First-principles data

TiSnO4 (space group I41md), O vacancy, site 8b at 0 0.2 0.24, in the growth that favours it most by r2SCAN with HSE06 band edges (remark: further charges may be stable) → formation energy with Fermi level at valence band top (charge +2) -3.62 eV, formation energy with Fermi level at valence band top (charge +1) -0.76 eV, formation energy with Fermi level at valence band top (charge 0) 1.64 eV